- Sc-Ni-Al compound ScNi₂Al₂ in No. 129: r2SCAN+rVV10 unit cell volume 148.8 Å³, number of atoms in the cell 10
- RbSc₂Cl₆ (rubidium scandium chloride) in No. 12: r2SCAN+rVV10 cell volume V (Z = 2) 532.1 Å³
- potassium tetrabromogallate in No. 40: r2SCAN+rVV10 volume of the unit cell 822.2 Å³, number of formula units Z 4, volume per atom 34.26 Å³
- Ga₂PN in No. 115: DFT-PBEsol unit cell volume (4 atoms) 61.53 Å³, volume per atom 15.38 Å³
- thallium arsenic selenide in No. 160: SCAN volume of the conventional unit cell (hexagonal axes, Z = 3) 625.6 Å³, volume per atom 29.79 Å³
- LaRu2Ga3 in P6/mmm: PET-MAD-S 1.6 (machine-learned potential) cell volume (Z = 1) 107.2 Å³
- Cd₃HgZn₂Se₆ (cadmium mercury zinc selenide) in No. 8: optPBE-vdW unit cell volume 674.1 Å³, number of atoms in the cell 24
- Zr-Cu-Au-Al compound Zr₃CuAu₅Al₃ in No. 44: PET-OMat-S (machine-learned potential) volume of the unit cell 429.4 Å³, number of atoms in the cell 24
- Ni₄Fe₂GeSi in No. 123: DFT (LDA) cell volume V 84.99 Å³, number of formula units Z 1
- In2SnC in P63/mmc: DFT (r2SCAN) unit cell volume 159.2 Å³, number of atoms in the cell 8
- dinickel germanide in No. 62: DFT (r2SCAN) volume of the unit cell (Z = 4) 138.7 Å³
- TlCrSe₂ (thallium chromium selenide) in No. 164: DFT (r2SCAN) cell volume (Z = 1) 95.00 Å³
- Si₄C₃Ge in No. 38: rev-vdW-DF2 volume of the conventional unit cell (16 atoms) 205.2 Å³
- iridium diboride in No. 12: r2SCAN+rVV10 volume of the unit cell 112.4 Å³, number of atoms in the cell 12
- Lu₄Zr₃O₁₂ (lutetium zirconium oxide) in No. 2: DFT (r2SCAN) unit-cell volume (19 atoms) 243.6 Å³
- WCrB₈ (tungsten chromium boride) in No. 12: DFT-PBE cell volume V (Z = 2) 161.0 Å³, volume per atom 8.050 Å³
- Bi₃AsSe₃ in No. 11: DFT (r2SCAN) volume of the conventional unit cell 433.1 Å³, number of formula units Z 2
- HfTi₃N₄ (hafnium titanium nitride) in No. 65: DFT (r2SCAN) cell volume 161.4 Å³, number of formula units Z 2, volume per atom 10.09 Å³
- C15 Pt₂La in No. 227: DFT-PBEsol unit cell volume (24 atoms) 466.0 Å³, volume per atom 19.41 Å³
- AlV₄S₈ (aluminum vanadium sulfide) in No. 216: HSE06+D3 unit cell volume (52 atoms) 897.5 Å³
- Ti-V-Pd compound TiVPd₁₀ in No. 12: PET-OMat-S (machine-learned potential) unit-cell volume 360.8 Å³, number of formula units Z 2, volume per atom 15.03 Å³
- B11 AgZr: OFR2 unit-cell volume 78.56 Å³, number of formula units Z 2
- ordered Al₀.₅In₀.₅N in No. 160: DFT-PBE cell volume (hexagonal axes, 12 atoms) 158.8 Å³
- Gd-Y-Au compound Gd₃YAu₄ in No. 25: DFT (r2SCAN) unit cell volume (8 atoms) 194.6 Å³
- simple cubic antimony: DFT (LDA) unit-cell volume 28.27 Å³, number of atoms in the cell 1
- Pd₃O₄ (palladium oxide) in No. 65: r2SCAN+rVV10 cell volume V 171.6 Å³, number of atoms in the cell 14
- Bi12TiO20 in I23: DFT (r2SCAN) unit cell volume (Z = 2) 1067 Å³
- ordered GaSe₀.₇₅S₀.₂₅ in No. 8: rev-vdW-DF2 conventional cell volume 775.3 Å³, number of atoms in the cell 32
- ZnN6 in C2: PET-OMAD-S (machine-learned potential) volume of the conventional unit cell 404.6 Å³, number of formula units Z 4
- Nd2AlGaO6 in R-3: SevenNet-l3i5 (machine-learned potential) unit cell volume (hexagonal axes) 340.8 Å³, number of formula units Z 3
- Mn-Fe-Pd compound Mn₂Fe₃Pd₂ in No. 107: PET-OMat-S (machine-learned potential) cell volume V 178.9 Å³, number of formula units Z 2
- RhAsP in No. 14: DFT (r2SCAN) volume of the unit cell (Z = 4) 195.4 Å³